With r2SCAN, we obtain for Gd8W7Mo5O48 (space group P1) (remark: the magnetic order is undecided) a net magnetic moment of 0.00 μB per atom.